Calculated properties

C15 Zn2Hf by r2SCAN+D3 => site-resolved spin magnetic moment of Hf 0.60 μB